First-principles data

crystal; space group; theory; result
ilmenite nickel(II) titanate; R-3; HSE06; cell volume (hexagonal axes, Z = 6) 301.8 Å³
B1 magnesium sulfide; -; CHGNet 0.3.0 (machine-learned potential); "unit-cell volume 142.8 Å³; number of atoms in the cell 8"
ScZrCdZn; P4mm; PBEsol; "unit cell volume 77.39 Å³; number of atoms in the cell 4; volume per atom 19.35 Å³"
MnCoPd3Pt3; Pmm2; PBE; "cell volume 118.6 Å³; number of atoms in the cell 8; volume per atom 14.82 Å³"